Simulation summary

| Compound | Space group | System | Functional | Remark | Result |
|---|---|---|---|---|---|
| Fe(H₃PO₄)₂(H₂PO₄)₂ | #2 | - | r2SCAN+U+rVV10 | - | nearest neighbours (H–O) 0.98 Å; nearest neighbours (P–O) 1.51 Å; nearest neighbours (Fe–O) 2.07 Å |
| ZrTe(101̄0) on a HfS₃(001) substrate | - | - | r2SCAN+rVV10 | - | shortest distance across 3.64 Å; interface dipole -0.15 eV |
| CuZnO(AsO₄) | #58 | - | r2SCAN | - | net magnetic moment 0.00 μB/atom |
| melt-quenched amorphous Ta-Al-Hf-O (cation ratio Ta:Al:Hf = 59:22:19) | - | - | r2SCAN | a learned potential made the glass | static dielectric constant 15.012 |
| ordered In₀.₂Ga₀.₄Al₀.₄P₀.₆Sb₀.₄ | #5 | - | HSE06 | - | mean distance from In to its 4 nearest neighbours 2.608 Å; mean distance from Ga to its 4 nearest neighbours 2.490 Å |
| MgY | Pm-3m | on the lattice of MgLa | WC | - | density of states within about 0.2 eV of the Fermi level 1.369 states/eV per atom; mean Fermi velocity 2.949 10⁵ m/s |
| NbRuAu | #63 | - | r2SCAN | - | theoretical band gap with spin-orbit coupling 0.00 eV |
| La₈CoRhPt₂ | #10 | - | r2SCAN | - | field gradient Vzz (Co) 5.26 ×10²¹ V/m²; field gradient's asymmetry (Co) 0.87; quadrupole coupling size (Co) 53.4 MHz; highest NQR line (Co) 10.5 MHz; field gradient Vzz (Rh) 11.2 ×10²¹ V/m²; field gradient's asymmetry (Rh) 0.64 |
| Ga₄TiO₈ | #12 | Al replacing Ti | r2SCAN with HSE06 band edges | further charges may be stable | emission width at 300 K (electron capture at charge 0) 0.68 eV |
| polar orthorhombic ZrO₂ | - | Al replacing Zr | r2SCAN with HSE06 band edges | further charges may be stable | transition level above valence band (+1/-1) 1.22 eV; transition level below conduction band (+1/-1) 4.27 eV |
| InTe₂Se | #11 | - | r2SCAN+rVV10 | - | mean Bader charge (In) 0.98 e; mean Bader charge (Te) -0.09 e; mean Bader charge (Se) -0.81 e |
| Ba₂PdAgSb₂ | #187 | - | r2SCAN+rVV10 | - | states at the Fermi level per eV per atom of its element (Ba 5d) 0.13; states at the Fermi level per eV per atom of its element (Pd 4d) 0.24; states at the Fermi level per eV per atom of its element (Ag 4d) 0.061; states at the Fermi level per eV per atom of its element (Sb 5s) 0.012; states at the Fermi level per eV per atom of its element (Sb 5p) 0.37 |
| Ba₂MgRhO₆ | #225 | - | r2SCAN | - | largest spin moment within a sphere 1.18 μB |
| Ir₂BiSbP₂ | #4 | - | HSE06 | - | hole mass (harmonic mean over directions) 0.378 m_e; energy of mixing from IrSbP and IrBiP in the P21/c structure 8.578 meV/atom |
| GaTiSnCl₆ | #5 | - | r2SCAN+U+rVV10 | - | other spins edge below the valence band top 0.62 eV; other spins edge above the conduction band bottom 0.60 eV |
| LaCd(110) on a Sc₂O₃(110) substrate | - | - | r2SCAN+rVV10 | this method failed a lab check: work of separation | work of separation 1.27 J/m² |
| AuGe₂Te₄ | #111 | - | r2SCAN+rVV10 | - | states at Fermi level with spin-orbit coupling 0.48 per eV per atom |
| Sc₃Co₂Si₃ | #63 | - | r2SCAN | - | highest phonon frequency 414 cm-1; mean phonon frequency 245 cm-1; Debye temperature of the mean phonon frequency 471 K; widest phonon gap 29 cm-1; zero point energy 45.6 meV/atom; isochoric specific heat at 298 K 0.522 J/(g K) |
| ordered MgHf₀.₅Zr₀.₅N₂ | #10 | free carriers (electrons) | HSE06 + SOC | - | Seebeck coefficient at 600 K (doping 1e+18 per cm³) -578 μV/K; Seebeck coefficient at 600 K (doping 1e+19 per cm³) -381 μV/K; Seebeck coefficient at 600 K (doping 1e+20 per cm³) -194 μV/K; Seebeck coefficient at 600 K (doping 1e+21 per cm³) -60 μV/K |
| RbAuC₂ | #123 | on the lattice of KAuC2 | HSE06 | - | mean distance to the nearest neighbour 1.894 Å; mean distance from the Rb site to its 8 nearest neighbours 3.121 Å |
| NbPt₂ | #71 | +4.5% shear strain between [100] and [001] | r2SCAN | - | theoretical band gap 0.00 eV |
| MgF₂ | #60 | - | r2SCAN | - | electron Frohlich coupling 3.41; electron polaron binding 241 meV; electron polaron mass 1.1 m_e; mean longitudinal polar phonon 67 meV |
| SnGeO₃ | #63 | - | PBEsol+D3(BJ) | doubtful: it includes the strain energy of another functional's geometry | formation energy -1.53 eV/atom |
| Ta₃W₃Ti₂ | #71 | at 8 GPa | r2SCAN | - | lattice constant a 3.197 Å; lattice constant b 4.484 Å; lattice constant c 18.14 Å; density 15.20 g/cm³; mean distance to the nearest neighbour 2.704 Å; shortest distance from Ti to its first shell of neighbours 2.655 Å |
| Cu2GaAlSe4 | I-42m | (001) surface, ending in half a plane of Cu over 2 Se, from the bulk band edges | r2SCAN | - | surface ionization energy 4.65 eV |
| Ta₄BC | #10 | - | r2SCAN | - | states at the Fermi level per eV per atom of its element (Ta 5d) 0.59; states at the Fermi level per eV per atom of its element (B 2p) 0.16; states at the Fermi level per eV per atom of its element (C 2p) 0.10 |
| NdFeGe₂ | #2 | - | r2SCAN | - | net moment without 4f moments 0.00 μB per formula unit |
| AgCrHfS₄ | #8 | - | r2SCAN | - | mean on site force constant (Ag) 32 N/m; mean on site force constant (Cr) 160 N/m; mean on site force constant (Hf) 171 N/m; mean on site force constant (S) 133 N/m |
| Ni3Ge | P63/mmc | - | LDA | - | lowest optical phonon at the zone centre (negative if imaginary) 51.31 cm⁻¹ |
| ordered In₀.₃₇₅Ga₀.₅Al₀.₁₂₅N | #160 | neutral In monovacancy (site 3 of 3), 48-atom cell, from the pure elements | PBEsol | - | formation energy 6.04 eV |
| C18H20N2O14S2 | P-1 | - | r2SCAN+rVV10 shifted to the HSE06 gap | - | refractive index at long wavelengths 1.74; electronic permittivity 3.03; refractive index at 589 nm 1.79; birefringence at long wavelengths 0.234; birefringence at 589 nm 0.264; onset of direct absorption at 1 per μm 3.73 eV |
| Tl₃Mn₂Br₈ | #12 | - | r2SCAN+U+rVV10 | - | net magnetic moment 0.69 μB/atom |